First-principles data

Within r2SCAN meta-GGA, tetragonal Ba2CoPtN (barium cobalt platinum nitride) (P4/mmm) is found to have a net magnetization of 0.00 μB/atom.

Within r2SCAN meta-GGA, orthorhombic intermetallic BaAuGa2 (Cmcm) is found to have a barium 5p occupation number per atom of 5.9, a normalized first moment of the occupied Ba 5p projected density of states about EF of -13.92 eV, a gold 5d occupation number per atom of 9.5, a normalized first moment of the occupied Au 5d projected density of states about EF of -5.21 eV, a gallium 4s occupation number per atom of 1.4 and a normalized first moment of the occupied Ga 4s projected density of states about EF of -5.88 eV.

Within r2SCAN meta-GGA, monoclinic Sr2ScSbO6 (C2/m) is found to have a highest longitudinal-optic (LO) polar mode frequency of 765 cm-1.

Within r2SCAN meta-GGA, amorphous Cu72Nb28 (remark: a learned potential made the glass; the alloy has partly unmixed) is found to have a harmonic phonon specific heat at 100 K of 0.224 J g⁻¹ K⁻¹, a harmonic phonon specific heat at 150 K of 0.280 J g⁻¹ K⁻¹, a harmonic phonon specific heat at 200 K of 0.307 J g⁻¹ K⁻¹, a harmonic phonon specific heat at 250 K of 0.320 J g⁻¹ K⁻¹, a harmonic phonon specific heat at room temperature of 0.328 J g⁻¹ K⁻¹ and a harmonic phonon specific heat at 400 K of 0.336 J g⁻¹ K⁻¹.

BaRh2SnAs (I4mm) was studied in r2SCAN meta-GGA, where its single-crystal elastic constant C11 equals 130 GPa, its single-crystal elastic constant C12 equals 55.6 GPa, its single-crystal elastic constant C13 equals 48.5 GPa, its single-crystal elastic constant C33 equals 72.6 GPa, its single-crystal elastic constant C44 equals 34.1 GPa and its single-crystal elastic constant C66 equals 61.8 GPa.

Within r2SCAN meta-GGA, tetragonal YPt6Ge (yttrium platinum germanide) (P4/mmm) is found to have a λ_dip (reflectance) of 510 nm and a dip reflectance of 54 %.

a MoB(001)/AlP(110) Schottky contact was studied in r²SCAN+rVV10 with HSE06 band edges (remark: this method failed a lab check: a barrier's change between two metals on one substrate), where its Ec − EF at the interface equals 0.35 eV and its EF − Ev at the interface equals 1.91 eV.

Within r2SCAN meta-GGA, a self-trapped hole in tetragonal AgCuAl2Se4 (silver copper aluminum selenide) (I-42m) (remark: no self-trapped carrier was found) is found to have an energy gain upon self-trapping of 0.00 eV.

MgAgBi (F-43m) was studied in r²SCAN+rVV10, where its theoretical band-gap energy equals 0.00 eV.

rhombohedral In2ZrN2 (indium zirconium nitride) (R-3m) was studied in rVV10, where its harmonic average of the effective mass of holes over crystal directions equals 0.201 m0, its Voigt–Reuss–Hill shear modulus equals 23.22 GPa, its E_VRH equals 60.14 GPa, its second-order elastic constant C11 equals 172.5 GPa and its second-order elastic constant C12 equals 68.63 GPa.

Within r2SCAN meta-GGA, Re3B/GaN(0001) is found to have an interfacial energy γ of 2.87 J m-2.

B2 ruthenium monosilicide (for T = 300 K) was studied in r2SCAN meta-GGA, where its cutoff frequency for 50% of the phonon heat transport in 100 nm grains equals 169 cm-1 and its cutoff frequency for 90% of the phonon heat transport in 100 nm grains equals 253 cm-1.

orthorhombic Na8Sb2Po (Immm) was studied in r²SCAN+rVV10, where its average volume per atom equals 28.0 Å3/atom.

Within r2SCAN meta-GGA, orthorhombic intermetallic Ta4Nb3Au (Pmmm) is found to have a bare Drude plasma energy of 5.17 eV, a lowest principal unscreened plasma frequency of 4.43 eV, an energy of the lowest plasmon mode of 20.91 eV, a plasmonic figure of merit −ε′/ε″ at 633 nm of 0.43, a solar absorptance of an opaque sample of 33 % and a visible light transmittance of a 10 nm film of 23 %.

Within r²SCAN+rVV10, triclinic C20H20Cl2N2O4 (P-1) is found to have a single-crystal elastic constant C45 of -1.0 GPa, a single-crystal elastic constant C46 of 0.6 GPa and a single-crystal elastic constant C56 of 1.9 GPa.

Within r²SCAN+rVV10, monoclinic ammonium tribromostannate(II) (NH4SnBr3) (P2_1) is found to have an average net Bader charge per N atom of -1.15 e, an average net Bader charge per H atom of 0.48 e, an average net Bader charge per Sn atom of 1.19 e and an average net Bader charge per Br atom of -0.66 e.

Within HSE06 hybrid DFT, a neutral In vacancy (next to 4 P) in In3Al2NP4 (Cm) (30-atom cell) is found to have a theoretical widest DOS gap near the Fermi level EF of 0.598 eV, a theoretical energy gap between occupied and unoccupied states of 0.598 eV, a net spin magnetization integrated over the cell of 1 Bohr magnetons and a highest spin moment of any atom of 0.335 Bohr magnetons.

AlPS4 (P222) was studied in r²SCAN+rVV10, where its energy above the hull (EAH) equals 23 meV per atom, its cohesive energy of the solid equals 3.93 eV/atom and its crystal density equals 2.04 g/cm3.

orthorhombic La2CuTe (lanthanum copper telluride) (Cmcm) was studied in r²SCAN+rVV10, where its single-crystal elastic constant C11 equals 83.9 GPa, its single-crystal elastic constant C12 equals 43.5 GPa, its single-crystal elastic constant C13 equals 52.1 GPa, its single-crystal elastic constant C22 equals 99.9 GPa, its single-crystal elastic constant C23 equals 24.4 GPa and its single-crystal elastic constant C33 equals 83.4 GPa.

rhombohedral intermetallic Sc4RuAu2Ga (R-3m) was studied in HSE06 hybrid DFT, where its lowest ω_opt(Γ) (< 0 if imaginary) equals 48.40 cm-1.

monoclinic Ti3BiTe (titanium bismuth telluride) (P2_1/m) was studied in r2SCAN meta-GGA, where its single-crystal elastic constant C44 equals 34.8 GPa, its single-crystal elastic constant C55 equals 26.1 GPa, its single-crystal elastic constant C66 equals 54.2 GPa, its single-crystal elastic constant C15 equals 23.2 GPa, its single-crystal elastic constant C25 equals 11.9 GPa and its single-crystal elastic constant C35 equals 19.4 GPa.

Within r2SCAN meta-GGA, tetragonal ScMnCoSi2 (scandium manganese cobalt silicide) (I-4m2) is found to have a DOS at the Fermi level of 0.40 per eV per atom.

Within r²SCAN with HSE06 band edges, In on Cu's site in 2H-CuInO2 (P63/mmc) (remark: further charges may be stable) is found to have a photoluminescence linewidth at room temperature for recombination of a conduction-band electron with the defect in charge state +2 of 0.33 eV.

tetragonal intermetallic CaLa4Pt4 (I4/m) was studied in r2SCAN meta-GGA, where its magnitude of the La quadrupole coupling constant equals 26.6 MHz and its position of the highest-frequency peak in the lanthanum NQR spectrum equals 5.70 MHz.